r2SCAN+rVV10 predicts that amorphous Sb$_{47}$S$_{53}$ (at.%) (remark: a learned potential made the glass) has a density ρ of 4.327 g/cm3, a Young's modulus of 20.530 GPa, a mean number of nearest neighbours of 2.547, an average distance between bonded atoms of 2.548 Å and a formation energy of -0.156 eV per atom.
r2SCAN+rVV10 gives amorphous Al32Zr29Hf27Ti12 oxide (remark: a learned potential made the glass) a density ρ of 5.920 g/cm3, a Young's modulus of 150.578 GPa, a mean cation coordination number of 5.786, an average distance between bonded atoms of 2.021 Å and a formation energy of -3.497 eV per atom.
r2SCAN meta-GGA gives Hf3TlN (Cmcm) a density ρ of 14.01 g/cm3, an energy relative to competing phases of -8 meV atom⁻¹, a crystal binding energy relative to isolated atoms of 6.04 eV per atom and a Fermi-level density of states of 0.41 per eV per atom.
r2SCAN meta-GGA predicts that GeMo$_2$N$_4$ (R3m, no. 160) has a density ρ of 7.06 g/cm3, an energy relative to competing phases of 77 meV atom⁻¹, a crystal binding energy relative to isolated atoms of 5.25 eV per atom and a Fermi-level density of states of 0.26 per eV per atom.
HSE06 hybrid DFT gives K$_4$NiPdS$_4$ (C2/m, no. 12) a density ρ of 3.155 g/cm3, an average nearest-neighbor distance ⟨d$_{NN}$⟩ of 2.661 Å, an a-axis length of 10.06 Å, a lattice parameter b of 7.142 Å, a lattice constant c of 7.029 Å and a β angle of the conventional unit cell of 110.4 °.
r2SCAN+rVV10 predicts that amorphous Ge$_{38}$Sb$_{13}$Te$_{30}$S$_{19}$ (at.%) (remark: a learned potential made the glass) has a density ρ of 5.057 g/cm3, a Young's modulus of 30.039 GPa, a mean number of nearest neighbours of 2.937, an average distance between bonded atoms of 2.613 Å and a formation energy of -0.023 eV per atom.
r2SCAN meta-GGA gives Ni2GeO4 (Fd-3m) a density ρ of 6.07 g/cm3 and a crystal binding energy relative to isolated atoms of 5.01 eV per atom.
a learned potential predicts that amorphous Ga$_{12}$Ge$_5$Se$_{83}$ (at.%) has a density ρ of 4.224 g/cm3, an atomic density (N) of 32.803 atoms/nm³ and a mean number of nearest neighbours per atom of 2.400.
r2SCAN+rVV10 predicts that Li$_3$SbSe$_4$ (Pna2$_1$, no. 33) has a density ρ of 3.87 g/cm3 and a crystal binding energy relative to isolated atoms of 3.16 eV per atom.
r2SCAN meta-GGA gives ordered Mg$_3$Si$_{0.5}$Ge$_{1.5}$ (Cm, no. 8) a density ρ of 3.338 g/cm3, an average nearest-neighbor distance ⟨d$_{NN}$⟩ of 2.649 Å, an a-axis length of 13.90 Å, a lattice parameter b of 8.074 Å, a lattice constant c of 9.827 Å and a β angle of the conventional unit cell of 135.0 °.
r2SCAN meta-GGA gives FeN (F$\bar{4}$3m, no. 216) a density ρ of 5.31 g/cm3, an energy relative to competing phases of -114 meV atom⁻¹ and a crystal binding energy relative to isolated atoms of 4.88 eV per atom.
r2SCAN+rVV10 gives amorphous (HfO$_2$)$_{0.74}$(MgO)$_{0.26}$ (remark: a learned potential made the glass) a density ρ of 8.407 g/cm3, a Young's modulus of 149.970 GPa, a mean cation coordination number of 6.050, an average distance between bonded atoms of 2.091 Å and a formation energy of -3.583 eV per atom.
r2SCAN meta-GGA gives Cr$_2$CoIr (I4/mmm, no. 139) a density ρ of 11.5 g/cm3.
r2SCAN+U gives BaNiO3 (R-3m, no. 166) a density ρ of 6.23 g/cm3 and an energy relative to competing phases of 35 meV atom⁻¹.
r2SCAN meta-GGA gives CoTi$_3$I$_2$ (P6$_3$mc, no. 186) a density ρ of 5.31 g/cm3, an energy relative to competing phases of 276 meV atom⁻¹, a crystal binding energy relative to isolated atoms of 3.87 eV per atom and a Fermi-level density of states of 0.14 per eV per atom.
r2SCAN+rVV10 gives K$_7$P$_3$ (P6$_3$/mmc, no. 194) (no spin) a density ρ of 1.92 g/cm3 and a crystal binding energy relative to isolated atoms of 2.11 eV per atom.
r2SCAN meta-GGA gives Y3GaSe2 (C2/m) a density ρ of 5.51 g/cm3, an energy relative to competing phases of 27 meV atom⁻¹, a crystal binding energy relative to isolated atoms of 5.01 eV per atom and a Fermi-level density of states of 0.26 per eV per atom.
r2SCAN meta-GGA predicts that ordered Hf$_{0.25}$Zr$_{0.75}$ (P6$_3$/mmc, no. 194) has a density ρ of 8.10 g/cm3, an energy relative to competing phases of 34 meV atom⁻¹ and a Fermi-level density of states of 0.70 per eV per atom.
r2SCAN meta-GGA gives AgHf$_2$BO$_6$ (P2$_1$/c, no. 14) a density ρ of 8.12 g/cm3, an energy relative to competing phases of 30 meV atom⁻¹ and a crystal binding energy relative to isolated atoms of 6.81 eV per atom.
r2SCAN+rVV10 gives HgZn3Te4 (Pmn21) a density ρ of 6.36 g/cm3, an energy relative to competing phases of 9 meV atom⁻¹ and a crystal binding energy relative to isolated atoms of 2.39 eV per atom.
r2SCAN+rVV10 predicts that La$_2$AuSb$_4$ (P$\bar{4}$m2, no. 115) has a density ρ of 7.91 g/cm3, an energy relative to competing phases of 22 meV atom⁻¹, a crystal binding energy relative to isolated atoms of 4.29 eV per atom and a Fermi-level density of states of 0.43 per eV per atom.
r2SCAN meta-GGA gives VRu$_4$Si$_3$ (P4/mmm, no. 123) a density ρ of 8.91 g/cm3.
r2SCAN+rVV10 gives amorphous Sb23Te61Se16 (remark: a learned potential made the glass) a density ρ of 5.725 g/cm3, a Young's modulus of 20.131 GPa, a mean number of nearest neighbours of 2.473, an average distance between bonded atoms of 2.824 Å and a formation energy of 0.008 eV per atom.
r2SCAN meta-GGA gives HfVF$_6$ (Fm$\bar{3}$m, no. 225) a density ρ of 4.26 g/cm3, an energy relative to competing phases of -2 meV atom⁻¹ and a crystal binding energy relative to isolated atoms of 5.73 eV per atom.
r2SCAN meta-GGA predicts that Pu2C3-type Th$_2$C$_3$ has a density ρ of 10.56 g/cm3, an energy relative to competing phases of 22 meV atom⁻¹, a crystal binding energy relative to isolated atoms of 7.32 eV per atom and a Fermi-level density of states of 0.37 per eV per atom.
r2SCAN+rVV10 predicts that amorphous (SiO$_2$)$_{0.742}$(CaO)$_{0.165}$(P$_2$O$_5$)$_{0.031}$(TiO$_2$)$_{0.062}$ (remark: a learned potential made the glass) has a density ρ of 2.503 g/cm3, a Young's modulus of 61.365 GPa, a mean cation coordination number of 4.322, an average distance between bonded atoms of 1.793 Å and a formation energy of -3.001 eV per atom.
r2SCAN+rVV10 predicts that TiRu$_2$P$_3$ (Pnma, no. 62) (no spin) has a density ρ of 6.75 g/cm3, a crystal binding energy relative to isolated atoms of 5.64 eV per atom and a Fermi-level density of states of 0.29 per eV per atom.
As measured, MgTi2O4 (spinel, Fd-3m) has a density of 4.05 g/cm³ (pycnometry). r2SCAN meta-GGA predicts that MgTi$_2$O$_4$ (R3m, no. 160) has a density ρ of 4.01 g/cm3, an energy relative to competing phases of 20 meV atom⁻¹, a crystal binding energy relative to isolated atoms of 6.30 eV per atom and a Fermi-level density of states of 0.33 per eV per atom.
r2SCAN+rVV10 predicts that CaGd$_2$Te$_4$ (C2/m, no. 12) has a density ρ of 5.86 g/cm3, an energy relative to competing phases of 10 meV atom⁻¹ and a crystal binding energy relative to isolated atoms of 4.69 eV per atom.
r2SCAN+rVV10 predicts that amorphous (SiO$_2$)$_{0.56}$(MgO)$_{0.39}$(TiO$_2$)$_{0.05}$ (remark: a learned potential made the glass) has a density ρ of 2.758 g/cm3, a Young's modulus of 89.526 GPa, a mean cation coordination number of 4.364, an average distance between bonded atoms of 1.812 Å and a formation energy of -2.990 eV per atom.
r2SCAN meta-GGA gives In4BiSb3 (P-43m) a density ρ of 5.950 g/cm3, an average nearest-neighbor distance ⟨d$_{NN}$⟩ of 2.855 Å, an a-axis length of 6.607 Å, a mean nearest-neighbour (NN) distance of antimony for a coordination number of 4 of 2.849 Å and a mean nearest-neighbour (NN) distance of bismuth for a coordination number of 4 of 2.898 Å.
r2SCAN meta-GGA gives NaCrTe$_2$ (R$\bar{3}$m, no. 166) a density ρ of 4.324 g/cm3, an average nearest-neighbor distance ⟨d$_{NN}$⟩ of 2.808 Å, an a-axis length of 4.094 Å, a lattice constant c of 26.20 Å and a Na-site bond length averaged over the 2 nearest neighbours of 2.921 Å.